Computed values

PbMg2Zn2SeTe4 (Cm); r²SCAN; unit-cell volume (Z = 4) 1234 Å³